DFT results

r²SCAN run on GaSi2P (Pmm2) finished: cell volume = 404.2 Å³, number of atoms in the cell = 20
r2SCAN+rVV10 run on Mg2Cd2TeSe3 (P-4m2) finished: cell volume = 228.9 Å³, number of formula units Z = 1